Calculations on La₆Mg₂₃Si in Fm3̄m with r2SCAN yield a total magnetic moment per formula unit of 0.00 μB.

With PBE, we obtain for HfFeIn in P2₁/m a total magnetic moment per formula unit of 0.00 μB.

Calculations on Ba₂CaThH₂O₄ in P2₁/c with r2SCAN yield a total magnetic moment per formula unit of 0.00 μB.

With vdW-DF-cx, we obtain for Hf₈NbTe₇Se₃₂ in C2/m (remark: the magnetic order is undecided) a total magnetic moment per formula unit of 1.00 μB.

With r2SCAN+rVV10, we obtain for CsAg₂PS₄ in I4̄2m a total magnetic moment per formula unit of 0.00 μB.

Calculations on downeyite (SeO₂) with r2SCAN+rVV10 yield a total magnetic moment per formula unit of 0.00 μB.

With r2SCAN, we obtain for SrFeZnGeAs in P4/nmm a total magnetic moment per formula unit of 0.00 μB.

Calculations on CoO2 in I-42d with r2SCAN+U yield a total magnetic moment per formula unit of 0.00 μB.